First-principles data

Compound	Space group	Case	Method	Remark	Result
W4Nb7Mo	I4/mmm	-	DFT-PBEsol	-	volume 16.6 Å³/atom
ordered In0.5Ga0.5Sb0.5P0.5	Cm	-	PET-OMat-S+D3(BJ) (machine-learned potential)	-	formation energy -0.12 eV/atom
ordered ZnSe0.8S0.2	R3m	Se_S defect, at the chemical potential limit most favorable to the defect	r2SCAN with HSE06 band edges	Its formation energy is below zero at every Fermi level, so either the crystal takes up this defect in bulk, or a competing phase that would limit it isn't listed	formation energy with Fermi level at valence band top (charge 0) -0.14 eV
CeFeSiN	P4/nmm	-	DFT (r2SCAN)	-	volume 14.9 Å³/atom
CeH2Cl	P-3m1	-	r2SCAN+rVV10	-	formation energy -1.37 eV/atom
GaSCl	Amm2	(001)-plane biaxial strain: -0.75%	HSE06+BSE	-	binding energy of the lowest direct exciton 0.885 eV; energy of the lowest bright exciton 3.534 eV; refractive index at 589 nm with excitons 2.152
monoclinic LaNbO4	-	at T = 600 K	DFT (r2SCAN)	-	lattice thermal conductivity (a) 1.8 W/(m K); lattice thermal conductivity (b) 1.5 W/(m K); lattice thermal conductivity (c) 2.0 W/(m K)
NaCd4P3	R-3m	sodium vacancy (V_Na) diffusion, ion charge: 1, path: the easiest that leads in all three directions	r2SCAN on a learned potential's paths	-	migration barrier in all three directions 1.59 eV
Zr2Co2GeTe	R3m	-	r2SCAN with the gap of HSE06, with independent particles	-	film's extinction coefficient k at 365 nm 3.06; film's refractive index n at 365 nm 4.57
Ba5Hf4S13	I4/mmm	-	HSE06 + spin-orbit coupling	-	undoped Seebeck coefficient with scattering by density of states (900 K) -779 μV/K
La4CoO8	Cmmm	-	r2SCAN + spin-orbit coupling	-	magnetic anisotropy constant 0.18 MJ/m³; magnetic anisotropy energy 0.20 meV per magnetic atom; spin magnetisation 0.06 T
RuV on amorphous Al2O3	-	-	r2SCAN with HSE06 band edges	a learned potential made the glass; doubtful	hole barrier 4.186 eV
antiperovskite Ca3BiN	Pm-3m	(110) surface plane, top layer a half layer of Ca, then CaBiN	DFT (r2SCAN)	-	empty surface states below conduction bottom 0.26 eV; tensile surface stress averaged over directions 0.2 N/m
C7H8N2O	P2_1	-	r2SCAN+rVV10	-	electron effective mass 2.70 m_e
Co3Ge4	C2/m	(20-1) surface plane, top layer Ge, then Ge and Co	DFT (r2SCAN)	-	work function 4.48 eV
BaAg3F6	Cmmm	-	r2SCAN shifted to the HSE06 gap	-	refractive index at long wavelengths 1.96; electronic permittivity 3.83; refractive index at 589 nm 1.01; birefringence at long wavelengths 0.226; birefringence at 589 nm 0.459; onset of direct absorption at 1 per μm 1.42 eV
Hf2VSSe5	P3m1	-	r2SCAN+D3(BJ)	-	volume 23.1 Å³/atom
monoclinic ZrO2	-	(Ta_Zr + V_O) complex	hybrid DFT (HSE06)	-	binding energy (positive if they attract) (Ta_Zr(+1) + v_O(+2) → Ta_Zr–v_O(+3)) -0.32 eV; binding energy (positive if they attract) (Ta_Zr(+1) + v_O(+1) → Ta_Zr–v_O(+2)) -0.07 eV; binding energy (positive if they attract) (Ta_Zr(+1) + v_O(0) → Ta_Zr–v_O(+1)) 0.34 eV; binding energy (positive if they attract) (Ta_Zr(0) + v_O(0) → Ta_Zr–v_O(0)) 0.55 eV; binding energy (positive if they attract) (Ta_Zr(0) + v_O(-1) → Ta_Zr–v_O(-1)) 0.65 eV
CuTlO2	R-3m	-	rev-vdW-DF2	-	volume 15.7 Å³/atom
RuSi	C2/m	(20-1) surface plane, top layer Si, then Ru	DFT (r2SCAN)	-	work function 4.79 eV
BaIn2Se4	I422	-	r2SCAN+rVV10	-	mean on site force constant (Ba) 54 N/m; mean on site force constant (In) 146 N/m; mean on site force constant (Se) 99 N/m
Rb2NaMnO4	P2_1/m	-	r2SCAN+U	-	elastic constant (C46) -2.8 GPa
TlGa4AlP6	P3m1	-	hybrid DFT (HSE06)	-	lowest optical phonon at the zone centre (negative if imaginary) 36.97 cm⁻¹
ordered ZnGe0.5Si0.5N2	P2_1	Li_Zn defect, 2a site (0.08, 0, 0.37), in equilibrium with the host's decomposition products	r2SCAN with HSE06 band edges	further charges may be stable	formation energy with Fermi level at valence band top (charge 0) 2.10 eV; formation energy with Fermi level at valence band top (charge -1) 2.84 eV
Y2Pt4GaGe3	P-4m2	-	DFT (r2SCAN)	-	electrons per atom (filled shells, Y 4d) 2.0; band centre from the Fermi level (filled shells, Y 4d) -2.77 eV; electrons per atom (filled shells, Pt 5d) 9.0; band centre from the Fermi level (filled shells, Pt 5d) -4.08 eV; electrons per atom (filled shells, Ga 4s) 1.1; band centre from the Fermi level (filled shells, Ga 4s) -7.24 eV
K3Ga2Sb2	Immm	-	r2SCAN+rVV10	-	plasma frequency 1.60 eV; rms Fermi velocity 3.61 ×10⁵ m/s; resistivity times mean free path 73.1 ×10⁻¹⁶ Ω m²; lowest plasma frequency 0.39 eV; highest plasma frequency 2.07 eV; resistivity times mean free path along best axis 46.8 ×10⁻¹⁶ Ω m²
BaThAs2	R-3m	-	hybrid DFT (HSE06)	-	calculated band gap 0.65 eV
Ba2LaGaO5	P2_1/c	(301) surface plane	DFT (r2SCAN)	-	surface energy 0.74 J/m2
ordered MgS0.25Se0.25Te0.5	P3m1	-	DFT (r2SCAN)	-	density 3.332 g/cm³; mean distance to the nearest neighbour 2.605 Å; lattice constant a 4.350 Å; lattice constant c 14.10 Å; mean distance from the Mg site to its 4 nearest neighbours 2.663 Å
Sr2CaIn2Bi4	C2/m	-	r2SCAN+rVV10	-	resistivity times mean free path along worst axis 108 ×10⁻¹⁶ Ω m²
L12 CoPd3	-	-	DFT (r2SCAN)	-	reflectance (450 nm) 66 %; reflectance (550 nm) 65 %; reflectance (633 nm) 68 %; reflectance (650 nm) 69 %
Hf3MoB4	Pm	-	DFT (r2SCAN)	-	field gradient Vzz (Mo) 2.31 ×10²¹ V/m²; field gradient's asymmetry (Mo) 0.70; quadrupole coupling size (Mo) 1.23 MHz; highest NQR line (Mo) 0.342 MHz